Simulation summary

Ag3SF2 (Immm) | vdW-DF-cx | unit cell volume (12 atoms) 189.1 Å³
Ga8S8TeSe3 (No. 25) | PET-OMat-S (machine-learned potential) | unit cell volume 523.6 Å³ | number of formula units Z 1
NiCo5 (No. 65) | r²SCAN | unit cell volume (12 atoms) 129.2 Å³
Sn2Ag2La (No. 139) | PET-OMAD-S (machine-learned potential) | cell volume V 238.4 Å³ | number of atoms in the cell 10
ZnIrCa2N (No. 123) | r²SCAN | unit cell volume (Z = 1) 94.35 Å³
NiMgSi (No. 62) | r2SCAN+rVV10 | volume of the conventional unit cell (12 atoms) 167.6 Å³ | volume per atom 13.97 Å³
FeCr4Sn3P8O32 (No. 8) | r2SCAN+U | volume of the conventional unit cell 1130 Å³ | number of atoms in the cell 96 | volume per atom 11.77 Å³
Ge2ScSbTe5 (No. 160) | rev-vdW-DF2 | cell volume (hexagonal axes, Z = 3) 803.4 Å³ | volume per atom 29.75 Å³
Mg3CdS4 (R-3m) | r2SCAN+rVV10 | cell volume (hexagonal axes) 435.6 Å³ | number of formula units Z 3
BiRhPo (No. 198) | r2SCAN+rVV10 | unit cell volume 295.2 Å³ | number of formula units Z 4
elpasolite LaNaCs2Cl6 | r2SCAN+rVV10 | unit cell volume 1295 Å³ | number of formula units Z 4
SnCuRhNi (No. 216) | r²SCAN | cell volume 222.1 Å³ | number of formula units Z 4
Ce2Rh3Si5 (Ibam) | GGA-PBE | unit cell volume 678.4 Å³ | number of atoms in the cell 40
ZrHfSr2Sb2 (No. 115) | r2SCAN+rVV10 | unit-cell volume 172.7 Å³ | number of atoms in the cell 6 | volume per atom 28.78 Å³
TaTi3Se8 (No. 164) | r2SCAN+rVV10 | conventional cell volume (Z = 1) 265.1 Å³
AlPtCa (No. 62) | GGA-PBEsol | unit cell volume (Z = 4) 234.5 Å³
Ni2CoSi6 (No. 164) | GGA-PBE | cell volume (Z = 1) 118.7 Å³
Zn5FeEu3 (No. 148) | PBE+U | unit-cell volume (hexagonal axes) 1224 Å³ | number of formula units Z 6
WTa5N6 (No. 174) | PET-OMAD-S (machine-learned potential) | unit cell volume 133.6 Å³ | number of formula units Z 1
AgCuSr2 (No. 123) | HSE | conventional cell volume (Z = 1) 119.4 Å³
RuGe (P6/mmm) | LDA | unit cell volume 96.96 Å³ | number of atoms in the cell 6 | volume per atom 16.16 Å³
PrLi2Ge2 (No. 139) | r²SCAN | volume of the conventional unit cell (Z = 2) 199.9 Å³
Al4PdSc2Ge2 (No. 139) | GGA-PBEsol | volume of the conventional unit cell 316.0 Å³ | number of atoms in the cell 18 | volume per atom 17.56 Å³
Ga2BeS4 (No. 121) | GGA-PBEsol | conventional cell volume 263.8 Å³ | number of formula units Z 2
RbBrF (No. 139) | GGA-PBEsol | cell volume 314.6 Å³ | number of formula units Z 4
Sc8AsPS4 (No. 38) | MACE-MPA-0 (machine-learned potential) | cell volume V 532.6 Å³ | number of formula units Z 2
Cu3Y3K4S8 (No. 12) | r²SCAN | unit-cell volume (36 atoms) 846.7 Å³ | volume per atom 23.52 Å³
GaLaO3 (No. 221) | r²SCAN | unit-cell volume (5 atoms) 58.53 Å³ | volume per atom 11.71 Å³
CoAl(BO3)2 (R-3) | r2SCAN+U+rVV10 | unit-cell volume (hexagonal axes) 235.2 Å³ | number of formula units Z 3
RhLiO2 (No. 166) | MACE-MPA-0 (machine-learned potential) | volume of the unit cell (hexagonal axes) 149.0 Å³ | number of atoms in the cell 12
Al2CS (No. 122) | r2SCAN+D3(BJ) | volume of the unit cell 241.4 Å³ | number of formula units Z 4
CoPt3 (Pm-3m) | EAM (force field) | unit cell volume 55.80 Å³ | number of atoms in the cell 4 | volume per atom 13.95 Å³